{"compound": "LiTlZnSe2", "space_group": "C2/m", "method": "r2SCAN", "unit cell volume [Å³]": 482.8, "number of formula units Z": 4}
{"compound": "BaSrCa4P2Sb2", "space_group": "I4mm", "method": "MS2", "volume of the conventional unit cell [Å³]": 727.5, "number of formula units Z": 2}